{"compound": "monoclinic Ga₄In₂S₃Te₃", "space_group": "Cm", "system": "shear strain of +6.75% between the [010] and [001] directions", "method": "HSE06+D3(BJ)", "calculated smallest direct gap [eV]": 1.841}
{"compound": "monoclinic sodium disilicate(102̄) surface", "space_group": "P2₁/c", "system": "Na termination above 2 O, from the bulk band edges", "method": "HSE06", "VBM depth below vacuum [eV]": 7.55}
{"compound": "Mg6Rh5Pd", "space_group": "Cmmm", "method": "r2SCAN", "shear modulus [GPa]": 63.8, "Young's modulus of elasticity [GPa]": 163, "lateral contraction ratio ν": 0.28, "D_calc [g cm⁻³]": 7.14, "inverse volume compressibility [GPa]": 124, "A_U": 0.26}
{"compound": "KBa2RhH8", "space_group": "P-3m1", "method": "r2SCAN", "number of electrons in occupied 1s states per H atom": 1.4, "centroid of the occupied H 1s PDOS (E_VBM = 0) [eV]": -2.77}
{"compound": "hexagonal AsKSn", "space_group": "P6₃mc", "method": "r²SCAN+rVV10", "calculated smallest valence-to-conduction band separation at the same k-point [eV]": 0.75}
{"compound": "monoclinic calcium tartrate", "space_group": "C2/c", "method": "r²SCAN+rVV10 shifted to the HSE06 gap", "refractive index at 589 nm for light polarized at 60° to a": 1.60, "real part of the refractive index for E ∥ b at 589 nm": 1.66, "principal refractive index at 589 nm (axis inclined 28° to c)": 1.72}
{"compound": "monoclinic Br₆In₂K₃Tl", "space_group": "C2/m", "method": "r²SCAN+rVV10", "energy spacing of the two uppermost valence bands [eV]": 0.00}
{"compound": "rhombohedral Cu₂MgSe₂", "space_group": "R3̄m", "method": "r²SCAN + spin-orbit coupling", "remark": "The undoped crystal's own electrons and holes change the coefficient by 10 μV/K or more up to 10¹⁸ per cm³ at 600 K and up to 10¹⁹ at 900 K, and the second set's often at heavier doping and lower temperature too. Those values, of which some even have their sign reversed, hang on the gap, and on giving electrons and holes the same relaxation time. r2SCAN usually makes a gap too narrow. HSE06 gives these bands a gap of 1.27 eV", "ratio of a-axis electrical conductivity to relaxation time at 600 K without doping [×10¹⁸ per Ω m s]": 0.0083, "ratio of a-axis electrical conductivity to relaxation time at 900 K without doping [×10¹⁸ per Ω m s]": 0.15, "σ_c/τ (undoped, 600 K) [×10¹⁸ per Ω m s]": 0.0073, "σ_c/τ (undoped, 900 K) [×10¹⁸ per Ω m s]": 0.13}
{"compound": "tetragonal Fe₂HoSi₂", "space_group": "I4/mmm", "method": "r2SCAN", "average formation energy E_f for a vacancy set [eV]": 2.28}
{"compound": "tetragonal InKTe₂", "space_group": "I4/mcm", "method": "r²SCAN+rVV10", "E_form [eV per atom]": -0.88}
{"compound": "tetragonal NbO₄Zr", "space_group": "I4₁md", "method": "r2SCAN", "B/G": 2.63, "longitudinal acoustic velocity [km s⁻¹]": 7.79, "transverse sound velocity [km s⁻¹]": 3.91, "mean sound velocity v_m [km s⁻¹]": 4.39, "θ_Debye [K]": 565, "κ_min [W/m·K]": 1.6}
{"compound": "trigonal LiO₉Pu₂Rb₃", "space_group": "P3̄m1", "method": "r²SCAN+U", "E_above_hull [meV/atom]": 86, "D_calc [g cm⁻³]": 6.42}
{"compound": "hexagonal N₆NbTa₄V", "space_group": "P6̄", "system": "neutral antisite vanadium on the Ta sublattice (site 1 of 3), 36-atom host supercell, chemical potentials taken from the elemental phases", "method": "PBEsol", "defect formation enthalpy ΔH_f [eV]": 0.35}
{"compound": "monoclinic CuMg₄O₅", "space_group": "C2/m", "method": "r2SCAN", "root mean square displacement (RMSD) of Cu along the crystallographic a axis at 298 K [Å]": 0.062, "root-mean-square displacement of copper atoms along b at 298 K [Å]": 0.062, "rms displacement of Cu along c at 298 K [Å]": 0.072, "root mean square displacement (RMSD) of Mg along the crystallographic a axis at 298 K [Å]": 0.066, "root-mean-square displacement of magnesium atoms along b at 298 K [Å]": 0.063, "rms displacement of Mg along c at 298 K [Å]": 0.068}
{"compound": "trigonal O₈P₂PuRb₂", "space_group": "P3̄", "method": "r2SCAN", "distance between the nearest phosphorus and oxygen atoms [Å]": 1.51, "distance between the nearest plutonium and oxygen atoms [Å]": 2.24, "distance between the nearest rubidium and oxygen atoms [Å]": 2.82}
{"compound": "cubic BaO₁₂W₄", "space_group": "Im3̄m", "method": "r²SCAN+U", "interband ε_2 at 0.5 eV": 13, "interband ε_2 at 0.75 eV": 2.9, "interband ε_2 at 1 eV": 0.93, "interband ε_2 at 1.25 eV": 0.37, "interband ε_2 at 1.5 eV": 0.17, "interband ε_2 at 2 eV": 0.05}